{"formula": "chromium bromide (CrBr3)", "sg": "R-3, #148", "xc": "r2SCAN+U+rVV10", "effective density of valence states at 300 K [per cm³]": 6.2e+20, "distance to the next valence band of its spin [eV]": 0.00, "distance to the valence top of the other spin [eV]": 0.22}
{"formula": "rubidium vanadium oxide (Rb2VO3)", "sg": "Cmcm, #63", "xc": "r2SCAN+U", "effective density of valence states at 300 K [per cm³]": 2.8e+21, "distance to the next valence band of its spin [eV]": 0.00, "distance to the valence top of the other spin [eV]": 1.89}